Simulation summary

r2SCAN+rVV10 predicts that orthorhombic ZrSeCl [Pmmn] has a density of states at the Fermi energy of 0.44 per eV per atom. PBEsol+D3(BJ) predicts that monoclinic C4H6O2 [P2_1/c] (external pressure of 3 GPa) has a calculated bandgap of 4.79 eV.